Computed values

Within HSE12s, TiIr2Ga in #139 is found to have a density of states within about 0.2 eV of the Fermi level of 0.195 states/eV per atom and a mean Fermi velocity of 9.119 10⁵ m/s.

IrCuAl2 in #67 was studied in r²SCAN, where its bulk modulus equals 192 GPa.

Within r2SCAN shifted to the HSE06 gap, Gd2O2Te in #139 is found to have a theoretical onset above band gap of 0.75 eV, an onset of direct absorption at 10 per μm of 2.85 eV, a direct absorption at 589 nm of 0.00 per μm and an efficiency of an ideal solar cell 0.5 μm thick by direct absorption of 5.7 %.

Cs3WMoN5 in #161 (temperature: 300) was studied in r²SCAN, where its lattice thermal conductivity in its best direction at 300 K by the Boltzmann equation in r2SCAN equals 0.96 W/(m K), its mean lattice thermal conductivity with one isotope of each element at 300 K by the Boltzmann equation in r2SCAN equals 0.72 W/(m K), its share of the heat-carrying phonons' scattering that is by four-phonon collisions at 300 K by the Boltzmann equation in r2SCAN equals 16.1 %, its free path beyond which half of the heat is carried at 300 K by the Boltzmann equation in r2SCAN equals 12.1 nm, its lattice thermal conductivity along a at 300 K by the Boltzmann equation in r2SCAN equals 0.59 W/(m K) and its lattice thermal conductivity along b at 300 K by the Boltzmann equation in r2SCAN equals 0.59 W/(m K).

MnPtSbO6 in C2/c was studied in r2SCAN+U, where its volume equals 11.1 Å³/atom.

Within r2SCAN+rVV10, Pnnm PtGe2(101) on Fm-3m Cu(110), fit 3 is found to have a work of separation of 2.58 J/m² and a shortest distance across of 2.30 Å.

Within r²SCAN, ScIn2Sn in #123 is found to have an absorption of a small sphere in water (400 to 700 nm) of 13 μm²/μm³ and an absorption of a small sphere in water (700 to 1350 nm) of 3.4 μm²/μm³.

Rb5LiO2Se in #123 was studied in r2SCAN+rVV10, where its hole mass (in the ab plane) equals 1.9 m_e.

rutile-type ZrO2 was studied in HSE, where its hole mass (harmonic mean over directions) equals 1.861 m_e.

Within r2SCAN+U+rVV10, NaAgMnI4 in I-4 is found to have a quadrupole coupling size (I) of 313 MHz and a highest NQR line (I) of 83.5 MHz.

P-type carriers in MgSc2HfS6 in #146 was studied in r2SCAN+SOC, where its Seebeck coefficient at 900 K (doping 1e+18 per cm³) equals 706 μV/K, its Seebeck coefficient at 900 K (doping 1e+19 per cm³) equals 509 μV/K, its Seebeck coefficient at 900 K (doping 1e+20 per cm³) equals 317 μV/K and its Seebeck coefficient at 900 K (doping 1e+21 per cm³) equals 156 μV/K.

Within r2SCAN with HSE06 band edges, interstitial H in Hg6Si2O7 in C2/m (in equilibrium with the phases into which the crystal would decompose) (remark: further charges may be stable) is found to have a formation energy with Fermi level in mid gap of 0.69 eV.

Within r²SCAN, PdAu2Zn2 in R-3m (at 6 GPa) (remark: without LO-TO splitting) is found to have a top optical phonon of 194 cm-1.

Within r2SCAN shifted to the HSE06 gap, PtSe in #84 is found to have a refractive index at long wavelengths of 3.85, an electronic permittivity of 14.8, a refractive index at 589 nm of 4.95, a birefringence at long wavelengths of 0.110, a birefringence at 589 nm of 0.465 and an onset of direct absorption at 1 per μm of 1.53 eV.

TlSbF6 in #166 (+1.5% shear strain between [1-100] and [11-20]) was studied in HSE, where its theoretical band gap equals 5.75 eV.

La3Pd4Sn7 in #12 was studied in r²SCAN, where its shear modulus equals 29.7 GPa, its Young's modulus equals 79.7 GPa, its Poisson ratio equals 0.34, its density equals 8.38 g/cm³, its hydrostatic bulk modulus equals 82.8 GPa and its universal anisotropy index equals 0.38.

K2NaH2IO6·4H2O in #2 was studied in r2SCAN+rVV10, where its bulk modulus equals 34 GPa.

Ru8Rh in #139 was studied in r2SCAN+DMFT at 600 K with a fixed double counting, where its resistivity's change with a tenth of the assumed scattering rate equals 85 %.

Within r²SCAN, a disordered solid solution of Cu3AsS2.5Se1.5 in #121 is found to have a mean nearest neighbour distances (Cu–S) of 2.28 Å, a mean nearest neighbour distances (Cu–Se) of 2.40 Å, a mean nearest neighbour distances (As–S) of 2.29 Å and a mean nearest neighbour distances (As–Se) of 2.41 Å.

Within r²SCAN, LaSc in P4/mmm is found to have a permittivity at 633 nm (ε1) of -7.7 and a permittivity at 633 nm (ε2) of 20.

Ru(0001) deposited on IrO2(101) (rutile type) was studied in r2SCAN+rVV10 (remark: this method failed its lab check), where its work of separation equals 3.44 J/m², its work of adhesion (at most twice the metal's surface energy) equals 3.44 J/m² and its contact angle equals 87 degrees.

Sc2SiGe in Amm2 was studied in PET-OMAD-S (machine-learned potential), where its lowest optical phonon at the zone centre (negative if imaginary) equals 146.4 cm⁻¹.

Within r²SCAN, YRh3Ge2 in #74 is found to have a plasma frequency of 2.40 eV, a rms Fermi velocity of 5.09 ×10⁵ m/s, a resistivity times mean free path of 47.4 ×10⁻¹⁶ Ω m², a lowest plasma frequency of 1.50 eV, a highest plasma frequency of 3.45 eV and a resistivity times mean free path along best axis of 27.1 ×10⁻¹⁶ Ω m².

Within r2SCAN+rVV10, C14H12O2 in #2 is found to have a theoretical least direct gap of 2.64 eV.

Ba2BiNbO6 in #12 was studied in SevenNet-0+D3(BJ) (machine-learned potential), where its bulk modulus equals 129 GPa.

Within r²SCAN, RhIr in #12 is found to have a mean interband ε2 from 800 to 2500 nm of 82.

Within r²SCAN, Ca3Zr2TaN6 in #12 is found to have an energy of formation of -1.67 eV/atom.

Within r2SCAN+rVV10 shifted to the HSE06 gap, SrEuBr4 in P2/m is found to have an onset of direct absorption at 1 per μm of 3.58 eV, a theoretical onset above band gap of 0.13 eV, an onset of direct absorption at 10 per μm of 7.55 eV, a direct absorption at 589 nm of 0.00 per μm and an efficiency of an ideal solar cell 0.5 μm thick by direct absorption of 1.0 %.

Within r²SCAN, ZnCr5Se8 in #216 (at 600 K) is found to have a frequency below which heat is carried (50%) of 42 cm-1 and a frequency below which heat is carried (90%) of 98 cm-1.

ZrRuSi in #189 was studied in r²SCAN (remark: has imaginary modes; without LO-TO splitting), where its top optical phonon equals 385 cm-1.

Within DFT-LDA, Zr2Fe2Al in #71 is found to have a lowest optical phonon at the zone centre (negative if imaginary) of 147.9 cm⁻¹.

Within r2SCAN+rVV10, TlYSe2 in R-3m is found to have a mean Bader basin volume (Tl) of 30.4 Å³, a mean Bader basin volume (Y) of 15.3 Å³ and a mean Bader basin volume (Se) of 34.3 Å³.